{"compound": "Ag₄Br₃Cl", "space_group": "Pm3̄m, No. 221", "method": "PBE", "unit cell volume [Å³]": 194.4, "number of formula units Z": 1}
{"compound": "Nb8Ag", "space_group": "I4/mmm", "method": "r2SCAN", "unit cell volume [Å³]": 323.8, "number of atoms in the cell": 18}